Calculated properties

| crystal | space group | system | theory | remark | substitution energy E_sub [eV] |
|---|---|---|---|---|---|
| RbCu2VS4 | Ama2, no. 40 | point defect Cs(Rb), 1 out of 4 | GGA-PBEsol | - | -0.2 |
| Ga3AlSiO8 | Cm, no. 8 | point defect F(O) (site 2 of 8), 1 out of 16 | r2SCAN+D3(BJ) | - | 2.0 |
| CuCNS | P63mc, no. 186 | point defect Te(S), 1 out of 8 | GGA-PBEsol | - | 1.2 |
| Sn2Sb2Se5 | P-3m1, no. 164 | point defect As(Sb), 1 out of 8 | MS1 | doubtful: it includes the strain energy of another functional's geometry | 0.4 |
| Hf2Ge | I4/mcm, no. 140 | point defect As(Ge), 1 out of 8 | MS0 | doubtful: it includes the strain energy of another functional's geometry | -0.5 |
| NiAs-type PtSn | P63/mmc, no. 194 | point defect As(Sn), 1 out of 24 | HSE | - | 0.9 |
| AgCuAu2Sn2 | C2/m, no. 12 | point defect Cd(Ag), 1 out of 6 | SevenNet-l3i5 (machine-learned potential) | - | 0.0 |
| ordered Sc0.5In0.5N | R3m, no. 160 | point defect C(N) (site 2 of 8), 1 out of 24 | HSE | doubtful: it includes the strain energy of another functional's geometry | 4.4 |
| Mo3Al2C | P4132, no. 213 | point defect Na(Mo), 1 out of 12 | MACE-MPA-0 (machine-learned potential) | - | 2.4 |
| Co3Pd2CuSe8 | R3m, no. 160 | point defect Pt(Pd) (4-fold site), 1 out of 4 | r2SCAN+SOC | doubtful: it includes the strain energy of another functional's geometry | 0.3 |
| Ti4Co | I4/m | Fe substituting for Co, 1 in 5 | GGA-PBEsol | - | 0.1 |
| MgCo4Ga3 | R-3m | Ge substituting for Ga (8-fold site), 1 in 12 | r²SCAN | - | 0.2 |
| Nb3ReSe8 | - | point defect Ta(Nb) (site 3 of 3) in a sheet, 1 out of 9 | r²SCAN | doubtful: the cell isn't fully relaxed | 0.2 |
| HfIrAl5 | P4/mmm, no. 123 | point defect Ta(Hf), 1 out of 4 | HSE | - | 1.2 |
| SnF3 | Fm-3m, no. 225 | point defect Al(Sn) (site 2 of 2), 1 out of 8 | DFT-LDA | doubtful: it includes the strain energy of another functional's geometry | -3.4 |
| dreyerite (BiVO4) | - | point defect Zr(Bi), 1 out of 6 | HSE | doubtful: it includes the strain energy of another functional's geometry | -4.9 |
| In4Ga3Sb7 | I-4m2 | Al substituting for Ga (site 2 of 2), 1 in 6 | HSE | doubtful: it includes the strain energy of another functional's geometry | -0.1 |
| HfPtNi4 | F-43m, no. 216 | point defect Cu(Pt), 1 out of 4 | HSE | - | 0.9 |
| CdInSbTe | R3m | Bi substituting for Sb, 1 in 7 | r2SCAN+D3(BJ)-ATM+SOC | doubtful: it includes the strain energy of another functional's geometry | 0.4 |
| In8P3As5 | P3m1 | Al substituting for In (site 3 of 8), 1 in 24 | GGA-PBEsol | - | -0.5 |
| ordered In0.2Al0.8P | I-4m2, no. 119 | point defect Sn(In), 1 out of 5 | r2SCAN+D3(BJ)-ATM | doubtful: it includes the strain energy of another functional's geometry | 1.6 |
| Ti3TaC2 | P63/mmc, no. 194 | point defect N(C), 1 out of 16 | r2SCAN+SOC | doubtful: it includes the strain energy of another functional's geometry | -2.2 |
| WFe4Al | F-43m, no. 216 | point defect Zn(Al), 1 out of 4 | PET-OMat-S (machine-learned potential) | - | 0.8 |
| GaAl2P3 | P3m1, no. 156 | point defect B(Ga) (site 2 of 2), 1 out of 8 | HSE | doubtful: it includes the strain energy of another functional's geometry | 1.6 |